Calculated properties

When monoclinic BiSr$_{2}$SbO$_{4}$BrCl in #6 is calculated with TPSS, the conventional cell volume (10 atoms) is 226.1 Å³.
When orthorhombic Hg$_{2}$Cd$_{2}$MgTe$_{5}$ in #44 is calculated with DFT-LDA, the conventional cell volume is 672.1 Å³ and the number of formula units Z is 2.
We ran r2SCAN+rVV10 on orthorhombic MoSb in #62 and found that its conventional cell volume (8 atoms) is 155.4 Å³ and its volume per atom is 19.43 Å³.
When tetragonal VTa$_{2}$ in #123 is calculated with r2SCAN+D3(BJ)-ATM, the conventional cell volume (Z = 2) is 98.28 Å³ and the volume per atom is 16.38 Å³.
We ran DFT (PBEsol) on BeAg2SiS4 in I-4 and found that its conventional cell volume (Z = 2) is 296.8 Å³.
We ran DFT (PBE) on orthorhombic WP$_{2}$ and found that its conventional cell volume is 179.2 Å³, its number of formula units Z is 4 and its volume per atom is 14.93 Å³.
We ran r2SCAN meta-GGA on orthorhombic Ru$_{7}$Ni$_{2}$ in #71 and found that its conventional cell volume is 233.2 Å³ and its number of formula units Z is 2.
When cubic Ta$_{4}$K$_{3}$RbO$_{12}$ in #229 is calculated with r2SCAN meta-GGA, the conventional cell volume is 513.6 Å³ and the number of atoms in the cell is 40.
We ran r2SCAN meta-GGA on orthorhombic Ni$_{2}$La$_{3}$Si$_{7}$ in #65 and found that its conventional cell volume is 446.9 Å³ and its number of formula units Z is 2.
We ran r2SCAN+rVV10 on Ce6RuTe2 in P-62m and found that its conventional cell volume is 250.7 Å³, its number of formula units Z is 1 and its volume per atom is 27.86 Å³.
We ran HSE06+D3 on NbOI2 in C2/m and found that its conventional cell volume (Z = 4) is 437.4 Å³.
We ran PET-OMat-S (machine-learned potential) on Ti3Co3IrAl in C2221 and found that its conventional cell volume (32 atoms) is 433.4 Å³ and its volume per atom is 13.54 Å³.
We ran SevenNet-0 (machine-learned potential) on tetragonal TiY$_{2}$LaO in #123 and found that its conventional cell volume is 123.2 Å³ and its number of formula units Z is 1.
When monoclinic SnAu$_{5}$ in #5 is calculated with r2SCAN meta-GGA, the conventional cell volume (Z = 2) is 220.7 Å³ and the volume per atom is 18.39 Å³.
We ran DFT (PBE) on LaNi2Ge2 in I4/mmm and found that its conventional cell volume is 176.4 Å³, its number of formula units Z is 2 and its volume per atom is 17.64 Å³.
We ran r2SCAN+rVV10 on orthorhombic ThGdKTe$_{6}$ in #38 and found that its conventional cell volume (18 atoms) is 644.6 Å³.
We ran r2SCAN+rVV10 on orthorhombic SiS$_{2}$ in #72 and found that its conventional cell volume is 290.3 Å³ and its number of formula units Z is 4.
We ran r2SCAN meta-GGA on orthorhombic NbMo$_{2}$TiSi$_{4}$ in #25 and found that its conventional cell volume (Z = 1) is 119.2 Å³ and its volume per atom is 14.91 Å³.
When orthorhombic Ge$_{3}$Se$_{5}$ in #59 is calculated with r2SCAN meta-GGA, the conventional cell volume is 416.8 Å³ and the number of formula units Z is 2.
We ran HSEsol on orthorhombic ZnPtNiTa in #22 and found that its conventional cell volume (Z = 4) is 223.5 Å³.
We ran DFT (PBEsol) on InAlTe2 in I4/mcm and found that its conventional cell volume is 462.9 Å³ and its number of formula units Z is 4.
When La3Rh2NiSn3 in P-62m is calculated with HSE06 hybrid DFT, the conventional cell volume (Z = 1) is 201.9 Å³.
When orthorhombic Bi$_{2}$Ba$_{2}$S$_{7}$ in #74 is calculated with r2SCAN meta-GGA, the conventional cell volume is 1268 Å³ and the number of atoms in the cell is 44.
We ran PET-OMat-S (machine-learned potential) on monoclinic Ga$_{2}$Ag$_{2}$ScZr in #12 and found that its conventional cell volume is 224.2 Å³, its number of atoms in the cell is 12 and its volume per atom is 18.69 Å³.